Simulation summary

- NaIn5S8 (F-43m): DFT-r2SCAN occupation n_5s per In atom 0.9, occupied In 5s band center relative to the valence band maximum -5.48 eV, occupation n_5p per In atom 1.5, occupation n_3p per S atom 4.7, occupied S 3p band center relative to the valence band maximum -1.74 eV
- C20H22O6 (C2): r2SCAN+rVV10 conduction-band density-of-states effective mass 2.1 mₑ, effective DOS Nc (T = 300 K) 7.5e+19 cm⁻³, CB1–CB2 separation 0.35 eV, mh* (DOS) 27 mₑ, effective density of states in the valence band at 300 K 3.5e+21 cm⁻³, energy offset between the first and second valence bands 0.02 eV
- Ba2CuWO6 (C2/m): DFT-r2SCAN effective mass of holes at 19° to the bc-plane normal 1.6 mₑ, hole mass 19° off the c-axis 6.5 mₑ, b-axis hole mass mh,b 9.2 mₑ
- AgCrTiS4 (I212121), at 300 K: DFT-r2SCAN κL,a 2.7 W/mK, κph ∥ b 2.3 W/mK, lattice part of the thermal conductivity along c 1.9 W/mK
- GaCrMoO6 (P42nm): r2SCAN+U bulk/shear modulus ratio 2.08, longitudinal speed of sound 8.07 km s⁻¹, transverse elastic wave velocity vt 4.37 km s⁻¹, Debye-averaged speed of sound 4.87 km s⁻¹, Debye temperature TD 666 K, κ_min 2.0 W/mK
- CaZn4Ga3 (P4/mmm): DFT-r2SCAN imaginary part of the dielectric constant due to interband transitions at 3 eV 21, imaginary part of the dielectric constant due to interband transitions at 5 eV 4.6
- CoSb2O4 (P42/m): r2SCAN+U ΔE_hull 0.0 meV per atom, density ρ 5.60 g/cc, ΔEf with SOC -1.445 eV per atom
- AgMgF4 (P21/c): DFT-r2SCAN electron effective mass along [001] 11 mₑ
- LaCu6Al6 (Immm): DFT-r2SCAN electric field gradient Vzz at La -2.87 ×10²¹ V/m², asymmetry parameter of the electric field gradient at La 0.81, La quadrupolar coupling constant CQ (absolute value) 14.3 MHz, highest-frequency La NQR line 2.85 MHz
- TiWCu (P4/nmm), (103) surface: DFT-r2SCAN surface energy γ 2.59 J/m^2
- CsCdGaF6 (Imma): DFT-r2SCAN calculated VBM–CBM gap 4.85 eV
- Ni2MnIn (Fm-3m), (110) surface, ending in Ni2MnIn over Ni2MnIn: DFT-r2SCAN perpendicular relaxation of the outermost nickel atoms away from the slab's central plane -0.17 angstrom, perpendicular relaxation of the outermost manganese atoms away from the slab's central plane -0.01 angstrom, perpendicular relaxation of the outermost indium atoms away from the slab's central plane 0.30 angstrom